{"formula": "Cd3S2Te", "sg": "Immm", "xc": "r2SCAN-L", "unit cell volume (Z = 2) [Å³]": 277.0}
{"formula": "Sr2MgWO6", "sg": "I4/m", "xc": "DFT-PBEsol", "unit cell volume (20 atoms) [Å³]": 246.0, "volume per atom [Å³]": 12.30}
{"formula": "HfIn2O7Si", "sg": "Cm", "xc": "MACE-MPA-0+D3(BJ) (machine-learned potential)", "volume of the unit cell [Å³]": 303.0, "number of formula units Z": 2}
{"formula": "ordered LuRuGe0.5Si0.5", "sg": "Pmn2_1", "xc": "PET-OMAD-S (machine-learned potential)", "volume of the unit cell (12 atoms) [Å³]": 205.2, "volume per atom [Å³]": 17.10}